Simulation summary

When Nb4Cr (I4/m, No. 87) is calculated with r2SCAN, the volume per atom is 16.7 Å3/atom.

We ran r²SCAN with HSE06 band edges on Al on Ge's site in BaGe4O9 (P321) (site 1a at 0 0 0) (remark: The perfect crystal gains by a distortion that a defect or a carrier set off in another calculation, so it is probably unstable at 0 K, and these numbers are for the undistorted form) and found that its ZPL energy for electron capture by the 0 charge state is 3.54 eV, its Franck–Condon shift for electron capture at charge 0 is 1.29 eV, its average phonon energy for electron capture in charge state 0 is 59 meV, its lower bound to the Huang-Rhys S factor for electron capture at a centre in charge state 0 is 22.0, its classical barrier height Eb for radiationless electron capture at defect charge 0 is 0.97 eV and its peak emission energy Eem for electron capture at charge 0 (if radiative) is 2.24 eV.

We ran r2SCAN on Ti2Rh3Zn (P-3m1, No. 164) and found that its ρ × λ (worst axis) is 16.9 ×10⁻¹⁶ Ω m².

When Ti2NiAu (P4mm, No. 99) (+2.4% biaxial strain in the (100) plane) is calculated with r2SCAN, the lowest optical phonon frequency at Γ (imaginary shown as negative) is 115.4 cm-1.

When Na3Sm2TmS6 (C2/m, No. 12) is calculated with r²SCAN shifted to the HSE06 gap, the n∞ is 2.22, the high-frequency relative permittivity is 4.94, the n(589 nm) is 2.33, the optical birefringence (λ → ∞) is 0.120, the optical anisotropy Δn (589 nm) is 0.149 and the Abbe number (νd) is 15.

When V3Al2N (P4_132, No. 213) is calculated with r2SCAN, the formation enthalpy is -0.71 eV/atom.

When C10H12N2O8S2 (P-1) is calculated with r²SCAN+D3(BJ) (remark: without LO-TO splitting), the highest Γ-point phonon frequency is 3257 cm-1.

When SrZn2AlSn (I4mm, No. 107) is calculated with r2SCAN, the formation enthalpy is -0.35 eV/atom.

When the neutral point defect Ge_Cu in YCuMnGe2 (I-4m2, No. 119) (25-atom cell, from the pure elements) is calculated with HSE06 (remark: doubtful: it includes the strain energy of another functional's geometry), the defect formation enthalpy ΔHf is 1.34 eV.

When Ca3InAs3 (Pnma, No. 62) is calculated with HSE06, the computed minimum direct energy gap is 1.36 eV and the computed band gap including spin-orbit coupling is 1.27 eV.

When the Ca(111)–Ta-ended Ta2B(001) (CuAl2 type) interface is calculated with r²SCAN+rVV10, the work of separation W_sep is 2.33 J m-2, the work of adhesion (capped at twice the metal surface energy) is 1.12 J m-2, the equilibrium wetting angle θeq is 0 ° and the equilibrium interface separation deq is 2.92 angstrom.

We ran r2SCAN on oP10-chromium tetraboride and found that its elastic compliance S11 at 0 K is 1.84 1/TPa, its elastic compliance S22 at 0 K is 1.13 1/TPa, its elastic compliance S33 at 0 K is 2.14 1/TPa, its elastic compliance S12 at 0 K is -0.09 1/TPa, its elastic compliance S13 at 0 K is -0.36 1/TPa and its elastic compliance S23 at 0 K is -0.20 1/TPa.

When YCu2S3 (C2/m, No. 12) is calculated with r2SCAN, the reflectivity (450 nm) is 24 %, the reflectivity (550 nm) is 23 %, the reflectivity (633 nm) is 17 % and the reflectivity (650 nm) is 16 %.

When amorphous Ni78B22 is calculated with r2SCAN (remark: a learned potential made the glass), the gravimetric density is 8.390 g cm⁻³, the average coordination number is 11.9, the bond length (mean) is 2.365 angstrom and the formation energy is -0.0752 eV/atom.

We ran r²SCAN+rVV10 on a-Hf20.8Zr17.7O30.8N30.8 (remark: a learned potential made the glass) and found that its optical relative permittivity ε_opt is 6.40 and its static dielectric constant ε0 is 30.5.

When CaMn4Al8 (I4/mmm, No. 139) (double counting: fixed, bands: pbesol, kelvin: 600) is calculated with PBEsol+DMFT at 600 K with a fixed double counting, paramagnetic, the DMFT-calculated electronic gap of the paramagnet is 0.0 eV, the mass enhancement m*/m from DFT+DMFT is 2.61, the DMFT-calculated electronic heat capacity coefficient per f.u. is 65.7 mJ/(mol K²), the maximum persistent local moment μ_loc (one Cartesian component, paramagnetic DMFT) is 1.44 Bohr magnetons and the largest unscreened (instantaneous) local moment along one axis within DMFT is 2.36 Bohr magnetons.